DFT results

Boltzmann equation in r²SCAN+U run on ScV2O6 (Cm) finished: relative contribution of phonon coherences to the lattice thermal conductivity at 300 K (BTE, r2SCAN+U) = 15.94 %, mean relative phonon linewidth at 300 K (BTE, r2SCAN+U) = 4.16 %